DFT results

monoclinic Hf2SnSe4Te2 (C2/m, #12) by HSE06+D3(BJ) → volume of the conventional unit cell (Z = 2) 468.9 Å³
TiNbSi (Pnma) by DFT (r2SCAN) → unit cell volume (12 atoms) 189.8 Å³
monoclinic MgGeO3 (C2/m, #12) by DFT-LDA → unit cell volume 200.1 Å³, number of atoms in the cell 20
HfZrB4 (P6/mmm) by DFT (r2SCAN) → unit cell volume (6 atoms) 60.49 Å³
tetragonal CsCrF3 (P4/mmm, #123) by r2SCAN+U → volume of the conventional unit cell 80.45 Å³, number of formula units Z 1, volume per atom 16.09 Å³
tetragonal K2CdGeSe4 (I-4, #82) by rMS-RPBEl → volume of the conventional unit cell (Z = 2) 532.2 Å³
trigonal HgZn2SeTe2 (P3m1, #156) by DFT (r2SCAN) → unit cell volume 171.7 Å³, number of formula units Z 1
Y3Os2Ge3 (Cmcm) by DFT (r2SCAN) → unit cell volume 641.9 Å³, number of atoms in the cell 32, volume per atom 20.06 Å³
monoclinic CaIn2SnTe4 (P2/m, #10) by r2SCAN+rVV10 → unit cell volume (Z = 1) 248.0 Å³
orthorhombic CuNi3O4 (Cmmm, #65) by r2SCAN+U → unit cell volume (Z = 2) 148.5 Å³, volume per atom 9.280 Å³
TiPdAl (P-62m) by HISS+SOC → volume of the conventional unit cell (9 atoms) 138.3 Å³, volume per atom 15.37 Å³
rhombohedral Ag5Cu2 (R-3m, #166) by DFT (PBEsol) → cell volume (hexagonal axes, 21 atoms) 320.6 Å³
tetragonal PbBaZr2O6 (P4/mmm, #123) by DFT (PBEsol) → unit cell volume 144.7 Å³, number of formula units Z 1, volume per atom 14.47 Å³
HfSn3O8 (C2/m) by PET-OMAD-S (machine-learned potential) → cell volume V (Z = 2) 293.8 Å³
tetragonal Co2NiAl5 (I4mm, #107) by vdW-DF3-opt2 → unit cell volume (Z = 2) 200.8 Å³
tetragonal CaBiO2Br (I4mm, #107) by r2SCAN+rVV10 → cell volume (10 atoms) 193.0 Å³
CuNbO3 (C2/m) by HSEsol → conventional cell volume (40 atoms) 544.0 Å³
tetragonal Ti3Ta2Ru4Co (P4mm, #99) by DFT (PBEsol) → unit cell volume 143.8 Å³, number of atoms in the cell 10, volume per atom 14.38 Å³
Ag2GaAlSe4 (I-42m) by DFT (PBEsol) → unit cell volume 386.7 Å³, number of formula units Z 2
tetragonal Mg2IrSi2 (P4/mbm, #127) by MACE-MPA-0 (machine-learned potential) → unit cell volume (Z = 2) 161.0 Å³, volume per atom 16.10 Å³
KZnErH6 (P3m1) by DFT (r2SCAN) (remark: not the ground state) → volume of the unit cell (9 atoms) 93.02 Å³
hexagonal NiNb3S6 (P6322, #182) by DFT (r2SCAN) → unit cell volume 349.0 Å³, number of atoms in the cell 20, volume per atom 17.45 Å³
hexagonal Li3Bi (P63/mmc, #194) by DFT (r2SCAN) → unit-cell volume 154.4 Å³, number of atoms in the cell 8, volume per atom 19.30 Å³
orthorhombic RaPoO3 (Imma, #74) by r2SCAN+rVV10 → conventional cell volume (20 atoms) 346.4 Å³, volume per atom 17.32 Å³